Calculated properties

## RbEuCl3 (R3c)
r2SCAN+U results
mean atomic spin moment of europium including its induced spin density: 6.97 μ_B

## Ba3CuRu2O9 (P21/m)
r2SCAN meta-GGA results
mean atomic spin moment of copper including its induced spin density: 0.81 μ_B
mean atomic spin moment of ruthenium including its induced spin density: 2.74 μ_B

## MoIrSi (Pnma)
r2SCAN meta-GGA results
mean atomic spin moment of molybdenum including its induced spin density: 0.80 μ_B

## Ag2CuP2O7 (C2/c)
r2SCAN+U results
mean atomic spin moment of copper including its induced spin density: 1 μ_B

## Ba3TiMo2O9 (C2)
r2SCAN meta-GGA results
mean atomic spin moment of molybdenum including its induced spin density: 1.55 μ_B

## SrTcF6 (R-3m)
r2SCAN meta-GGA results
mean atomic spin moment of technetium including its induced spin density: 3 μ_B

## C15H10MnO7 (C2/c)
r2SCAN+rVV10 results
mean atomic spin moment of manganese including its induced spin density: 5 μ_B

## MgNbF6 (C2/m)
r2SCAN meta-GGA results
mean atomic spin moment of niobium including its induced spin density: 1 μ_B

## PrCo2B2C (I4/mmm)
r2SCAN meta-GGA results
remark: The state that began with all its spins parallel has moments of quite other sizes, and lies 47 meV per spin above this order in r2SCAN, which is far less than in the model. So its spins don't follow the model, and none of these values can be relied on
mean atomic spin moment of cobalt including its induced spin density: 0.94 μ_B

## NaFePO4 (sodium iron(II) phosphate) (Pnma)
r2SCAN+U results
mean atomic spin moment of iron including its induced spin density: 4 μ_B

## V2IrPd (P4/mmm)
r2SCAN meta-GGA results
remark: The state that began with all its spins parallel has lost its moments, and lies 22 meV per spin above this order in r2SCAN, which is far less than parallel spins do in the model. So its spins don't follow the model, and none of these values can be relied on
mean atomic spin moment of vanadium including its induced spin density: 0.86 μ_B

## Ba2IrO5 (Pnma)
r2SCAN meta-GGA results
mean atomic spin moment of iridium including its induced spin density: 2.76 μ_B

## CuNb2O6 (copper(II) niobate) (C2/m)
r2SCAN+U results
mean atomic spin moment of copper including its induced spin density: 1 μ_B

## NiGa2S4 (nickel thiogallate) (P-3m1)
r2SCAN+rVV10 results
mean atomic spin moment of nickel including its induced spin density: 2 μ_B

## CsRhTeO6 (P312)
r2SCAN meta-GGA results
mean atomic spin moment of rhodium including its induced spin density: 2 μ_B

## C4H14N2O10S2V (P-1)
r2SCAN+U+rVV10 results
mean atomic spin moment of vanadium including its induced spin density: 1 μ_B

## Na2CaMnAl2(PO4)2(OH)2F4 (P-1)
r2SCAN+U results
mean atomic spin moment of manganese including its induced spin density: 5 μ_B

## Ca2TaVO6 (P-1)
r2SCAN+U results
mean atomic spin moment of vanadium including its induced spin density: 2 μ_B

## CsW2O6 (I41/amd)
r2SCAN meta-GGA results
mean atomic spin moment of tungsten including its induced spin density: 0.50 μ_B

## stibivanite-2O (VSb2O5)
r2SCAN+U results
mean atomic spin moment of vanadium including its induced spin density: 1 μ_B

## CrF3 (chromic fluoride) (Pm-3m)
r2SCAN+U results
mean atomic spin moment of chromium including its induced spin density: 3 μ_B

## Eu2LuNbO6 (P21/c)
r2SCAN+U results
mean atomic spin moment of europium including its induced spin density: 6.99 μ_B

## FrNiFeF6 (Imma)
r2SCAN+U results
mean atomic spin moment of nickel including its induced spin density: 2 μ_B
mean atomic spin moment of iron including its induced spin density: 5 μ_B

## C5H4CuO4 (P41212)
r2SCAN+rVV10 results
mean atomic spin moment of copper including its induced spin density: 1 μ_B

## Ra2Fe(HP2O7)(P2O7) (P1)
r2SCAN+U results
mean atomic spin moment of iron including its induced spin density: 5 μ_B

## CsVP2O7 (P21/c)
r2SCAN+U results
mean atomic spin moment of vanadium including its induced spin density: 2 μ_B

## VAl (Cmmm)
r2SCAN meta-GGA results
remark: The state that began with all its spins parallel has lost its moments, and lies 58 meV per spin above this order in r2SCAN, which is far less than parallel spins do in the model. So its spins don't follow the model, and none of these values can be relied on
mean atomic spin moment of vanadium including its induced spin density: 1.6 μ_B

## Cr3S4-type FeTi2S4 (C2/m)
r2SCAN meta-GGA results
mean atomic spin moment of iron including its induced spin density: 2.14 μ_B

## CaFeCoAs2 (I-4m2)
r2SCAN meta-GGA results
mean atomic spin moment of iron including its induced spin density: 2.47 μ_B
mean atomic spin moment of cobalt including its induced spin density: 1.42 μ_B

## tetragonal monostrontium ruthenate (I4/mcm)
r2SCAN meta-GGA results
mean atomic spin moment of ruthenium including its induced spin density: 2 μ_B

## LaCrTeO6 (P-31c)
r2SCAN+U results
mean atomic spin moment of chromium including its induced spin density: 3 μ_B

## MgGaMoO4 (Imma)
r2SCAN meta-GGA results
mean atomic spin moment of molybdenum including its induced spin density: 2.59 μ_B